Calculated properties

| Compound | Symmetry | Case | Theory | a-axis lattice thermal conductivity of a single 100 nm grain [W/m·K] | b-axis lattice thermal conductivity of a single 100 nm grain [W/m·K] | Lattice thermal conductivity κL of an individual 100 nm crystallite along the c axis [W/m·K] |
|---|---|---|---|---|---|---|
| Cu3 H2 Mo2 O10 | P1̄ | at 300 K | r²SCAN | 1.9 | 1.9 | 2.4 |
| potassium chromium vanadium oxide KCrV₂O₇ | P2/c | at 300 K | r2SCAN+U | 1.1 | 3.7 | 4.8 |
| barium manganese zirconium selenide Ba₂MnZrSe₅ | Cmc2₁ | at 600 K | r2SCAN+rVV10 | 1.0 | 0.45 | 0.47 |
| lanthanum europium iodide LaEuI₄ | C2/c | at 300 K | r2SCAN+rVV10 | 0.74 | 0.44 | 0.67 |
| Be2 Ge1 P4 Sn1 | I4̄ | at 600 K | r²SCAN | 7.7 | 7.7 | 6.2 |
| alpha-triphosphorus pentanitride | C2/c | at 300 K | r²SCAN | 9.5 | 5.9 | 8.2 |
| HfH2Te | R3m | at 300 K | r²SCAN | 5.4 | 5.4 | 3.8 |